First-principles data

Crystal	Space group	System	Functional	Remark	Result
FeRh4ZnAl2	P4/mmm	-	r²SCAN	-	log-log slope of magnetic moment versus volume 0.32; incompressibility K 212 GPa
cubic perovskite YRh3B	-	-	r²SCAN	-	electronic density of states at the Fermi level N(EF) 0.60 per eV per atom
Sr6Ga2RuO12	C2/m	-	r²SCAN	may be too low, without LO-TO splitting	high-frequency edge of the phonon DOS 757 cm^-1
AgSeF5	Cc	-	r²SCAN	-	energy above the convex hull 9 meV per atom; cohesive energy per atom 3.01 eV per atom; crystallographic density Dx 4.64 g/cm^3
Co2Ni4Cu	R-3m	-	r²SCAN	-	elastic tensor component C11 394 GPa; elastic tensor component C12 149 GPa; elastic tensor component C13 109 GPa; elastic tensor component C33 383 GPa; elastic tensor component C44 71.7 GPa; elastic tensor component C14 39.0 GPa
CsSn2Cl5	I4/mcm	-	r2SCAN and r2SCAN+rVV10	has imaginary modes	optical dielectric constant 3.80; n 1.95; birefringence 0.245; reflectivity below the band gap 0.104; electronic dipole polarizability 27.7 Å³ per formula unit; highest polar LO phonon frequency 265 cm^-1
Cu2SnCl6	R-3	-	r2SCAN+rVV10	-	m*_DOS (electrons) 0.50 m_e; NC (300 K) 8.8e+18 per cm³; CB1–CB2 separation 3.24 eV; effective mass (holes) 4.7 m_e; hole density-of-states effective mass 10 m_e; effective density of states for holes at T = 300 K 8.4e+20 per cm³
RbSm2CuSe4	Cmcm	at 300 K	r2SCAN+rVV10	-	single-grain lattice thermal conductivity κl (a axis, 100 nm grain) 2.3 W m-1 K-1; b-axis κph within one 100 nm crystallite 1.0 W m-1 K-1; intragranular κ_lat along the c axis (grain size 100 nm) 1.1 W m-1 K-1